DFT results

Q: What does rev-vdW-DF2 give for Sc2NCl2 (space group P-3m1, trigonal)?
A: The mean atomic volume is 17 Å³/atom.

Task: estimate the r²SCAN+rVV10 result for the (100) surface of CdBeTe2 (space group Pmc21) (ending in BeTe over CdTe, from the bulk band edges).
Answer: surface ionization potential (IP) 5.3 eV

Q: What does r²SCAN with HSE06 band edges give for a N_Ge center in half-Heusler PtTiGe (space group F-43m, cubic) (Δμ at the growth limit of lowest defect ΔHf)?
A: The energy of defect formation with the Fermi level at the gap centre is 5.55 eV.

Q: What does r²SCAN+U+rVV10 give for VSn2NaCl8 (space group P2/m, monoclinic)?
A: The electron effective mass for density of states calculations is 7.6 m_e, the Nc at 300 K is 5.2e+20 cm^-3, the E(next same-spin CB) − E(lowest CB) is 1.17 eV, the hole mass is 1.3 m_e, the mh* (DOS) is 1.3 m_e and the 300 K effective density of valence-band states NV is 3.8e+19 cm^-3.